compound & symmetry & functional & highest polar longitudinal optical phonon frequency [cm^-1] \\
\hline
Mn₃CrO₆ (manganese chromium oxide) & R3̄, rhombohedral & r²SCAN+U and HSE06 & 712 \\
Hf₃ZrO₈ (hafnium zirconium oxide) & P1, triclinic & DFT (r2SCAN) & 790 \\
cesium chromium trichloride & C2/c, monoclinic & r²SCAN+U+rVV10 and HSE06 & 332 \\
Na₂Mn₂Se₃ (sodium manganese selenide) & C2/c, monoclinic & r²SCAN and HSE06 & 262 \\
Mg₂InSbN₄ & Pmn2₁, orthorhombic & DFT (r2SCAN) & 736 \\
MgMnO(PO₄) & Cc, monoclinic & r²SCAN+U and HSE06 & 1150 \\
iodosodalite (Na₄Al₃Si₃O₁₂I) & - & DFT (r2SCAN) & 1075 \\
Ca2PdF6 & Cmce & DFT (r2SCAN) & 576 \\
copper metaphosphate & C2/c, monoclinic & r²SCAN and HSE06 & 1357 \\
Ba3MgTaNbO9 & P3m1 & DFT (r2SCAN) & 803 \\
Rb₂Pt₃S₄ (rubidium platinum sulfide) & Fmmm, orthorhombic & r²SCAN and r²SCAN+rVV10 & 316 \\
2H-SnS2 & P-3m1 & r²SCAN and r²SCAN+rVV10 & 359 \\
KMnCl3 & Pnma & r²SCAN+U and HSE06 & 284 \\
PtSi₃As₂ & P1, triclinic & DFT (r2SCAN) & 465 \\
β-lithium orthotantalate & - & DFT (r2SCAN) & 831 \\
Ag₅VO₄F₂ & Amm2, orthorhombic & DFT (r2SCAN) & 840 \\